{"formula": "Tb2Cu(SO4)2(OH)4", "sg": "P21/c", "xc": "r2SCAN", "Pugh ratio (K/G)": 2.11, "compressional wave velocity [km s⁻¹]": 5.21, "transverse speed of sound [km s⁻¹]": 2.81, "mean sound velocity vm [km s⁻¹]": 3.14, "θ_Debye [K]": 426, "minimum lattice thermal conductivity κ_min [W/(m·K)]": 1.3}
{"formula": "orthorhombic ScSi(111)/cubic TiN(100) stack", "xc": "r²SCAN+rVV10", "ideal work of separation [J/m2]": 1.20, "closest atomic contact across the interface [Å]": 1.94, "ΔΦ (ScSi relative to TiN) [eV]": 1.33}
{"formula": "Rh7Sn", "sg": "Fm-3m", "xc": "PBEsol", "lowest ω_opt(Γ) (< 0 if imaginary) [1/cm]": 106.1, "electron-phonon coupling strength λ": 0.345, "electron mean free path at room temperature [nm]": 6.577}
{"formula": "CaSc2Ga6", "sg": "P6/mmm", "xc": "r2SCAN", "optical reflectivity R at 450 nm [%]": 56, "optical reflectivity R at 550 nm [%]": 56, "optical reflectivity R at 633 nm [%]": 56, "optical reflectivity R at 650 nm [%]": 56}
{"formula": "LaZn2GaAl (112)", "sg": "Imm2", "case": "Zn termination above LaZnAl and, on the other side, Ga termination above LaZnAl", "xc": "r2SCAN", "average surface energy [J/m2]": 1.16, "tensile surface stress averaged over both faces and all in-plane directions [N/m]": 1.1}
{"formula": "Bi7Ta3O18", "sg": "C2/m", "case": "oxygen vacancy defect (Vac_O), 8j site at (0.19, 0.2, 0.92), most favorable growth conditions for the defect", "xc": "r²SCAN with HSE06 band edges", "remark": "further charges may be stable; The perfect crystal gains by a distortion that a defect or a carrier set off in another calculation, so it is probably unstable at 0 K, and these numbers are for the undistorted form", "energy of defect formation with the Fermi level at the gap centre [eV]": 0.46}
{"formula": "NaSn(CO3)(PO4)", "sg": "P21/m", "xc": "HSE06", "calculated minimum vertical gap between the valence and conduction bands [eV]": 5.45, "calculated band gap with SOC [eV]": 5.39, "calculated smallest same-k valence-to-conduction gap with SOC [eV]": 5.46}
{"formula": "BaZnF4", "sg": "Cmc21", "xc": "RPBE, Reuss's bound, as under hydrostatic pressure", "bulk modulus [GPa]": 47}
{"formula": "Ba2GeSb4S10", "sg": "P42/mbc", "case": "tin-for-antimony substitution (Sn_Sb), site multiplicity 8, Wyckoff letter h, frac. coords 0.13 0.41 0", "xc": "r²SCAN+rVV10 with HSE06 band edges", "remark": "further charges may be stable", "ε(0/-1) − Ev [eV]": 0.38, "Ec − ε(0/-1) [eV]": 1.48}
{"formula": "Li3Ag(NO3)4", "sg": "R32", "xc": "r²SCAN shifted to the HSE06 gap", "direct absorption onset at α = 1 μm⁻¹ [eV]": 4.31, "calculated absorption onset relative to the band gap [eV]": 0.21, "direct absorption onset at α = 10 μm⁻¹ [eV]": 4.86, "direct optical absorption coefficient α at λ = 589 nm [per μm]": 0.00, "ideal solar conversion efficiency of a 0.5 micron thick PV cell without phonon-assisted absorption [%]": 0.0}
{"formula": "MnCoPdGa", "sg": "F-43m", "xc": "r2SCAN", "free-carrier plasma frequency [eV]": 5.91, "root-mean-square Fermi velocity [×10⁵ m/s]": 8.24, "ρ·λ [×10⁻¹⁶ Ω m²]": 12.4, "current spin polarization [%]": 88}
{"formula": "Sb2B9N9", "sg": "P321", "xc": "HSE06", "calculated band gap [eV]": 1.47}
{"formula": "orthorhombic PtGe(011)/monoclinic Ta2O5(100) stack", "xc": "r²SCAN+rVV10", "closest atomic contact across the interface [Å]": 1.88, "dipole-induced potential shift at the interface [eV]": 0.201}
{"formula": "PbNb2GaSb2", "sg": "P-4m2", "xc": "rev-vdW-DF2", "enthalpy of formation [eV atom⁻¹]": -0.01}
{"formula": "LiPrTiO4", "sg": "P4/nmm", "xc": "r2SCAN", "enthalpy of formation [eV atom⁻¹]": -3.27}
{"formula": "TlCdPuCl6", "sg": "P-31c", "xc": "r²SCAN+rVV10", "Pu local moment [μB]": 4.71}
{"formula": "Ag2Al3", "sg": "I4/mmm", "xc": "AM05", "mean density of states in a window of roughly ±0.2 eV centred on EF [states/eV per atom]": 0.243}
{"formula": "GaAl5P5As", "sg": "Cm", "case": "biaxially strained by -2% in the (001) plane", "xc": "r2SCAN", "mean atomic volume [Å³/atom]": 20.3}
{"formula": "BaAg2SiS3Se", "sg": "Cmm2", "xc": "WC", "electron band mass [m0]": 0.21}
{"formula": "K3RbCl4F4", "sg": "Amm2", "xc": "WC", "remark": "doubtful", "orientationally averaged effective hole mass (harmonic average) [m0]": 3.325}
{"formula": "KCe2Se4", "sg": "Imma", "xc": "r²SCAN+rVV10", "mean atomic volume [Å³/atom]": 33.1}
{"formula": "largely disordered W3Y/HfO2 gate stack", "xc": "r2SCAN", "remark": "a learned potential made the glass; this method failed its lab check", "effective work function (EWF) [eV]": 3.651}
{"formula": "CaPb4S5", "sg": "Immm", "xc": "r²SCAN+rVV10", "electron effective mass along b [m0]": 0.22, "c-axis electron effective mass [m0]": 0.36, "electron effective mass along the a axis [m0]": 0.43}
{"formula": "Zr2CoSi", "sg": "Amm2", "xc": "r2SCAN", "Fermi-level density of states [per eV per atom]": 0.68}